First-principles data

With a dielectric-dependent hybrid with spin–orbit coupling, we obtain for the β-(AlₓGa₁₋ₓ)₂O₃ (x = 0.25)/β-Al₁.₂₅In₀.₂₅Ga₀.₅O₃ interface grown on β-Al₀.₅Ga₁.₅O₃(010) an electron barrier from the first layer into the second of 0.252 eV, a computed first layer's gap of 5.583 eV and a computed second layer's gap of 6.022 eV.

Calculations on Cd5SeS4 (space group R3m) with HSE06 hybrid DFT yield a computed least direct gap of 1.71 eV and a computed band gap with spin-orbit coupling of 1.59 eV.